Task: estimate the DFT-PBEsol result for Nb5S4 (I4/m).
Answer: unit cell volume (Z = 2) 302.6 Å³

Q: What does r2SCAN+D4 give for Ca3GaO (Pm-3m)?
A: The unit cell volume (Z = 1) is 107.6 Å³.

Task: estimate the DFT-HSE06 result for orthorhombic Na2SiSe3 (Cmc21, No. 36).
Answer: unit cell volume 668.7 Å³ and number of atoms in the cell 24

Q: What does DFT-PBEsol give for NaLuW2O8 (C2/c)?
A: The unit cell volume (48 atoms) is 601.9 Å³.

Task: estimate the r2SCAN+D4 result for orthorhombic silicon chloride trifluoride (Cmc21, No. 36).
Answer: unit cell volume 399.6 Å³ and number of formula units Z 4

Task: estimate the DFT-r2SCAN result for cubic Mg2Ir6B (Fm-3m, No. 225).
Answer: unit cell volume 502.2 Å³ and number of atoms in the cell 36

Task: estimate the MACE-MPA-0 (machine-learned potential) result for Pb3Be2S5 (I4/mmm) (remark: doubtful: it relaxed to a cell whose proportions differ from the given one's by over 8%).
Answer: unit cell volume 492.3 Å³ and number of atoms in the cell 20

Task: estimate the DFT-HSE06 result for monoclinic Li2HgSnSeTe3 (Cm, No. 8).
Answer: unit cell volume (Z = 2) 496.5 Å³